- VFe4Pd (F-43m): PBEsol+DMFT electronic specific heat coefficient 179.76 mJ/(mol K²)
- RuSn (Pm-3m), (110) surface, 4.5 Å film: PBEsol+DMFT electronic specific heat coefficient 8.994 mJ/(mol K²)
- FeBiSbO$_{6}$ (P312, no. 149): r2SCAN+U heat capacity C$_{v}$ at 50 K 27.9 J/(mol K), heat capacity C$_{v}$ at 100 K 72.9 J/(mol K), heat capacity C$_{v}$ at 200 K 141.3 J/(mol K), heat capacity C$_{v}$ at 298 K 177.3 J/(mol K), heat capacity C$_{v}$ at 600 K 210.6 J/(mol K), heat capacity C$_{v}$ at 1000 K 219.6 J/(mol K)
- TiNbNi2 (P4/mmm): r²SCAN E above hull 90 meV/atom, atomisation energy per atom 5.35 eV per atom, DOS at E$_{F}$ 0.81 per eV per atom, bare electronic specific heat coefficient γ 7.68 mJ/(mol K²), theoretical density 7.80 g cm⁻³
- Cu$_{8}$Mg$_{3}$La (R3m, no. 160): r²SCAN E above hull 31 meV/atom, atomisation energy per atom 3.47 eV per atom, DOS at E$_{F}$ 0.60 per eV per atom, bare electronic specific heat coefficient γ 16.9 mJ/(mol K²), theoretical density 6.53 g cm⁻³
- InCuS$_{2}$ (Pna2$_{1}$, no. 33): r²SCAN 50 K vibrational entropy 18.4 J/(mol K), 100 K vibrational entropy 48.0 J/(mol K), 200 K vibrational entropy 97.6 J/(mol K), 298 K vibrational entropy 132.4 J/(mol K), 600 K vibrational entropy 199.2 J/(mol K), 1000 K vibrational entropy 249.2 J/(mol K)
- TiHfAu (P-3m1), on the lattice of TiNbAu: PBEsol+DMFT electronic specific heat coefficient 9.750 mJ/(mol K²)
- Fe$_{2}$LaGeSi (I4mm, no. 107): r²SCAN E above hull 72 meV/atom, atomisation energy per atom 4.82 eV per atom, DOS at E$_{F}$ 0.43 per eV per atom, bare electronic specific heat coefficient γ 5.05 mJ/(mol K²), theoretical density 6.58 g cm⁻³
- WTiB$_{3}$ (Cmcm, no. 63): r²SCAN E above hull 2 meV/atom, atomisation energy per atom 7.06 eV per atom, DOS at E$_{F}$ 0.25 per eV per atom, bare electronic specific heat coefficient γ 3.00 mJ/(mol K²), theoretical density 9.51 g cm⁻³, ΔH$_{f}$ (incl. SOC) -0.809 eV per atom
- AuCoTi$_{3}$ (Cmcm, no. 63): r²SCAN E above hull 92 meV/atom, atomisation energy per atom 4.76 eV per atom, DOS at E$_{F}$ 0.70 per eV per atom, bare electronic specific heat coefficient γ 8.25 mJ/(mol K²), theoretical density 8.55 g cm⁻³, ΔH$_{f}$ (incl. SOC) -0.343 eV per atom
- Cu$_{2}$Pt$_{3}$Ti (Cmmm, no. 65): r²SCAN E above hull 16 meV/atom, atomisation energy per atom 5.54 eV per atom, DOS at E$_{F}$ 0.38 per eV per atom, bare electronic specific heat coefficient γ 5.40 mJ/(mol K²), theoretical density 15.06 g cm⁻³, ΔH$_{f}$ (incl. SOC) -0.600 eV per atom
- TiRh2Al (Fm-3m): PBEsol+DMFT electronic specific heat coefficient 8.192 mJ/(mol K²)
- Ga$_{2}$Ir$_{3}$V (P4/mmm, no. 123): r²SCAN E above hull 46 meV/atom, atomisation energy per atom 5.79 eV per atom, DOS at E$_{F}$ 0.39 per eV per atom, bare electronic specific heat coefficient γ 5.46 mJ/(mol K²), theoretical density 15.35 g cm⁻³, ΔH$_{f}$ (incl. SOC) -0.476 eV per atom
- SnZr$_{2}$ (Pnma, no. 62): r²SCAN E above hull 35 meV/atom, atomisation energy per atom 5.41 eV per atom, DOS at E$_{F}$ 0.78 per eV per atom, bare electronic specific heat coefficient γ 5.49 mJ/(mol K²), theoretical density 7.46 g cm⁻³, ΔH$_{f}$ (incl. SOC) -0.529 eV per atom
- LiYMgWN4 (Pc): r2SCAN, harmonic, at constant volume harmonic heat capacity C$_{V}$ at 298 K (r2SCAN) 145.6 J/(mol K)
- ordered Ba$_{0.5}$Sr$_{0.5}$Si (Pmc2$_{1}$, no. 26): r²SCAN E above hull 26 meV/atom, atomisation energy per atom 3.81 eV per atom, DOS at E$_{F}$ 0.20 per eV per atom, bare electronic specific heat coefficient γ 0.94 mJ/(mol K²), theoretical density 3.95 g cm⁻³